Computed values

## MnMgCs$_{2}$F$_{6}$ in #160
r2SCAN+U results
unit cell volume (hexagonal axes, Z = 6): 996.6 Å³

## Al3NAs2 in Imm2
PBEsol results
unit cell volume: 213.2 Å³
number of atoms in the cell: 12
volume per atom: 17.76 Å³

## MoNbTaS$_{5}$Se in #1
r2SCAN+D3(BJ) results
unit cell volume: 172.9 Å³
number of formula units Z: 1

## LuPrSe$_{3}$ in #63
OFR2 results
unit cell volume: 511.0 Å³
number of atoms in the cell: 20

## ZnIrSc$_{2}$ in #225
PET-OMat-S (machine-learned potential) results
unit cell volume: 282.0 Å³
number of atoms in the cell: 16
volume per atom: 17.62 Å³

## Ga4AlP2As3 in R3m
SevenNet-l3i5 (machine-learned potential) results
unit cell volume (hexagonal axes): 671.8 Å³
number of atoms in the cell: 30

## CsPCl$_{6}$ in #216
SCAN results
unit cell volume (Z = 4): 1043 Å³

## Hg$_{2}$SeTe in #59
r2SCAN results
unit cell volume: 208.5 Å³
number of formula units Z: 2

## Nb$_{2}$RbO$_{6}$ in #227
LDA results
unit cell volume: 1120 Å³
number of formula units Z: 8
volume per atom: 15.56 Å³

## copper metavanadate in #2
HSE06 results
unit cell volume (Z = 1): 118.3 Å³

## SrMgAl3 in I-4m2
HSE06 results
unit cell volume (Z = 2): 235.6 Å³

## ordered Hf$_{0.5}$Ti$_{0.5}$O$_{2}$ in #141
MACE-MPA-0+D3(BJ) (machine-learned potential) results
unit cell volume (24 atoms): 292.9 Å³
volume per atom: 12.20 Å³

## α-Cs3Sb2Cl9 in P321
MS2 results
unit cell volume (Z = 1): 479.5 Å³
volume per atom: 34.25 Å³

## TiCl2 in Fmm2
rVV10 results
unit cell volume: 236.8 Å³
number of atoms in the cell: 12

## MgLaPTe in #186
r2SCAN results
unit cell volume: 241.7 Å³
number of formula units Z: 2

## Ga$_{2}$MgSeSTe$_{2}$ in #1
MACE-MPA-0 (machine-learned potential) results
unit cell volume (Z = 1): 203.8 Å³
volume per atom: 29.11 Å³

## 2H-copper(I) aluminate
PET-MAD-S 1.6 (machine-learned potential) results
unit cell volume: 79.40 Å³
number of atoms in the cell: 8

## Cu$_{2}$Pt in #12
PBEsol results
unit cell volume (Z = 4): 152.1 Å³

## Ag2HgGeSe2Te2 in P1
PBEsol results
unit cell volume (8 atoms): 226.6 Å³

## RbSrCl2Br in P4/mbm
PET-OMAD-S (machine-learned potential) results
unit cell volume (Z = 2): 343.2 Å³

## InTlSiS$_{4}$ in #23
r2SCAN+rVV10 results
unit cell volume (14 atoms): 370.0 Å³

## Rh$_{4}$S$_{3}$OCl$_{4}$ in #156
rVV10 results
unit cell volume: 224.8 Å³
number of formula units Z: 1

## BaSrZrNbO6 in F-43m
SevenNet-l3i5 (machine-learned potential) results
unit cell volume: 582.1 Å³
number of atoms in the cell: 40

## Cs2NaIrF6 in Fm-3m
r2SCAN+rVV10 results
unit cell volume (40 atoms): 652.4 Å³
volume per atom: 16.31 Å³

## AlCu in #191
optB86b-vdW results
unit cell volume: 90.71 Å³
number of atoms in the cell: 6

## Ga$_{3}$PAs$_{2}$ in #8
PBE results
unit cell volume (24 atoms): 545.9 Å³

## BeHCl in #14
r2SCAN+rVV10 results
unit cell volume: 174.8 Å³
number of formula units Z: 4

## gallium(III) phosphide in #36
r2SCAN results
unit cell volume (Z = 4): 161.8 Å³
volume per atom: 20.22 Å³

## GaCuC$_{4}$N$_{4}$ in #215
LDA results
unit cell volume: 187.4 Å³
number of atoms in the cell: 10

## FeYSi in #129
PBE results
unit cell volume (6 atoms): 106.3 Å³

## CsGaGeSe3 in Cmcm
r2SCAN+rVV10 results
unit cell volume: 692.2 Å³
number of formula units Z: 4

## KAgInCl6 in C2
PBEsol results
unit cell volume: 518.8 Å³
number of atoms in the cell: 18
volume per atom: 28.82 Å³